Simulation summary

PdCoAs (Pnma) by DFT (PBEsol) → reflectance at 589 nm 52.37 %, refractive index at 589 nm 3.416, extinction coefficient at 589 nm 3.031, refractive index at 193 nm 1.876, extinction coefficient at 193 nm 2.121
MoTa2S4Se2 (P-6m2), (0001) plane strained biaxially by -1.5% by r²SCAN+rVV10 → reflectance at 589 nm 30.38 %, refractive index at 589 nm 3.379, extinction coefficient at 589 nm 0.490, refractive index at 193 nm 2.089, extinction coefficient at 193 nm 2.070
MnLiAsO (Pmma) by r²SCAN+rVV10 → reflectance at 589 nm 46.87 %, refractive index at 589 nm 3.322, extinction coefficient at 589 nm 2.516, refractive index at 193 nm 1.349, extinction coefficient at 193 nm 1.312
Cd2Hg2S3Te (Cm), using the Hg2Zn2S3Te cell parameters by DFT (PBEsol) (remark: doubtful: the cells may differ in a second way, such as a distortion that only some of them made, so their differences needn't come from the stated change) → reflectance at 589 nm 28.70 %, refractive index at 589 nm 3.194, extinction coefficient at 589 nm 0.575, refractive index at 193 nm 1.986, extinction coefficient at 193 nm 1.976
WVTa2C3 (Cm) by DFT (PBEsol) → reflectance at 589 nm 53.23 %, refractive index at 589 nm 3.685, refractive index at 193 nm 2.104
Mg2ScMoO6 (C2/m) by DFT (PBEsol) → reflectance at 589 nm 17.99 %, refractive index at 589 nm 2.473, extinction coefficient at 589 nm 0.013, refractive index at 193 nm 2.086, extinction coefficient at 193 nm 0.939
BaAuAs (P63/mmc) by DFT-LDA → reflectance at 589 nm 50.78 %, refractive index at 589 nm 3.198, extinction coefficient at 589 nm 2.892, refractive index at 193 nm 1.589, extinction coefficient at 193 nm 1.720
Co3Ir3W2 (Pm) by DFT (PBEsol) → reflectance at 589 nm 63.56 %, refractive index at 589 nm 5.204, extinction coefficient at 589 nm 4.317, refractive index at 193 nm 1.187, extinction coefficient at 193 nm 2.595
MoNb5Si2 (P-4m2), using the V5MoSi2 cell parameters by DFT (PBEsol) → reflectance at 589 nm 59.69 %, refractive index at 589 nm 3.223, extinction coefficient at 589 nm 3.762, refractive index at 193 nm 1.907, extinction coefficient at 193 nm 2.839
zinc-blende HgS, uniaxial ε_[110] = +3.6%, ε⊥ = 0 by DFT (PBEsol) → reflectance at 589 nm 31.59 %, refractive index at 589 nm 3.199, extinction coefficient at 589 nm 1.036, refractive index at 193 nm 2.128, extinction coefficient at 193 nm 1.167 [experiment: unstrained HgS (F-43m): refractive index 3.37 (at 589 nm, 4-coordinate polymorph)]
SnHgSeTe (P6_3mc), external pressure of 3 GPa by rev-vdW-DF2 → reflectance at 589 nm 41.02 %, refractive index at 589 nm 3.866, extinction coefficient at 589 nm 1.594, refractive index at 193 nm 1.139, extinction coefficient at 193 nm 2.026
W2TiTa (P4/mmm), superlattice, 1/1 stacking by r2SCAN meta-GGA → reflectance at 589 nm 47.04 %, refractive index at 193 nm 1.151, extinction coefficient at 193 nm 3.131